Simulation summary

At the EAM (force field) level, WPt5 (space group P-62m) shows a cell volume V of 94.13 Å³, a number of atoms in the cell of 6 and a volume per atom of 15.69 Å³. At the PET-OMat-S (machine-learned potential) level, Ag9In2Sn (space group P-3m1, no. 164) shows a cell volume V of 229.8 Å³ and a number of formula units Z of 1. According to HSE03, Sm-type lithium metal has a cell volume V (hexagonal axes, 9 atoms) of 184.3 Å³ and a volume per atom of 20.48 Å³. According to r²SCAN, Mn3Co8Si5 (space group Pm-3m, no. 221) has a cell volume V of 172.6 Å³ and a number of formula units Z of 1. At the GGA-PBEsol level, TaWMoRh (space group P4mm, no. 99) shows a cell volume V of 62.28 Å³ and a number of formula units Z of 1. At the SCAN level, Sm2Ti2O5S2 (space group I4/mmm, no. 139) shows a cell volume V of 334.6 Å³ and a number of atoms in the cell of 22. At the GGA-PBEsol level, LiZr3 (space group P63/mmc) shows a cell volume V (Z = 2) of 163.7 Å³. At the MACE-MPA-0 (machine-learned potential) level, FeNi4Zn3 (space group P4/mmm, no. 123) shows a cell volume V (8 atoms) of 95.72 Å³ and a volume per atom of 11.96 Å³. At the GGA-PBE level, Li14Si5 (space group R3m) shows a cell volume V (hexagonal axes) of 816.8 Å³ and a number of atoms in the cell of 57. At the r2SCAN+rVV10 level, Cu3VS3 (space group C2/m, no. 12) shows a cell volume V (Z = 4) of 444.9 Å³. At the GGA-PBEsol level, wurtzite ZnO (space group P63mc) shows a cell volume V of 47.43 Å³ and a number of formula units Z of 2. According to GGA-PBE, argutite (germania) has a cell volume V of 58.57 Å³, a number of formula units Z of 2 and a volume per atom of 9.761 Å³. According to PET-OMAD-S+D3(BJ) (machine-learned potential), CuAu-I ordered InGaAs2 (space group P-4m2) has a cell volume V of 98.48 Å³ and a number of formula units Z of 1. According to GGA-PBEsol, SnGeCSi5 (space group P222, no. 16) has a cell volume V (8 atoms) of 151.1 Å³. According to r²SCAN, SrCu2Se2 (space group I4/mmm) has a cell volume V (Z = 2) of 201.6 Å³. At the r2SCAN+U level, Cu2NiSiO6 (space group R3, no. 146) shows a cell volume V (hexagonal axes) of 271.2 Å³ and a number of atoms in the cell of 30. According to SevenNet-l3i5 (machine-learned potential), Ti5RuFe4 (space group P4/mmm, no. 123) has a cell volume V of 132.4 Å³ and a number of atoms in the cell of 10. At the r²SCAN level, Li2PbPH (space group Cmcm, no. 63) shows a cell volume V (Z = 4) of 326.6 Å³. At the GGA-PBEsol level, CuCoSn4 (space group I422, no. 97) shows a cell volume V (12 atoms) of 225.4 Å³ and a volume per atom of 18.78 Å³. At the GGA-PBE level, Zn2STe (space group R3m) shows a cell volume V (hexagonal axes) of 295.4 Å³ and a number of formula units Z of 3. At the PET-MAD-S 1.6 (machine-learned potential) level, dinickel boride (Ni2B) (space group I4/mcm, no. 140) shows a cell volume V (Z = 4) of 102.7 Å³. According to r2SCAN0, NaLi(BF4)2 (space group Ima2, no. 46) has a cell volume V of 533.3 Å³, a number of formula units Z of 4 and a volume per atom of 11.11 Å³. According to r²SCAN, Ca3Sc2Si3O12 (space group Ia-3d) has a cell volume V (160 atoms) of 1834 Å³ and a volume per atom of 11.46 Å³. At the r²SCAN level, diiron carbide (Fe2C) (space group I4/mcm, no. 140) shows a cell volume V of 106.9 Å³ and a number of formula units Z of 4.